Within r²SCAN+U shifted to the HSE06 gap, cobalt manganite in P4₁, tetragonal is found to have a calculated offset of the absorption onset above the band gap of 0.13 eV, a photon energy hν at the 10 per micron onset of direct absorption of 2.12 eV, a 589 nm absorption coefficient due to k-conserving transitions of 9.0 per μm and a photovoltaic efficiency limit of a 0.5 μm film from direct optical transitions of 23.0 %.

Within r²SCAN+rVV10 shifted to the HSE06 gap, Tl₃Nd₂DyS₆ in C2/m, monoclinic (remark: 4f levels left out) is found to have a calculated offset of the absorption onset above the band gap of 0.83 eV, a photon energy hν at the 10 per micron onset of direct absorption of 3.75 eV, a 589 nm absorption coefficient due to k-conserving transitions of 0.00 per μm and a photovoltaic efficiency limit of a 0.5 μm film from direct optical transitions of 3.1 %.

Within r²SCAN shifted to the HSE06 gap, niobium oxynitride in Fdd2, orthorhombic is found to have a calculated offset of the absorption onset above the band gap of 0.16 eV, a photon energy hν at the 10 per micron onset of direct absorption of 2.91 eV, a 589 nm absorption coefficient due to k-conserving transitions of 0.00 per μm and a photovoltaic efficiency limit of a 0.5 μm film from direct optical transitions of 15.5 %.

Within r²SCAN+rVV10 shifted to the HSE06 gap, Li₂Tl₂NpSe₄ in C2/m, monoclinic is found to have a calculated offset of the absorption onset above the band gap of 0.62 eV, a photon energy hν at the 10 per micron onset of direct absorption of 2.55 eV, a 589 nm absorption coefficient due to k-conserving transitions of 0.00 per μm and a photovoltaic efficiency limit of a 0.5 μm film from direct optical transitions of 12.5 %.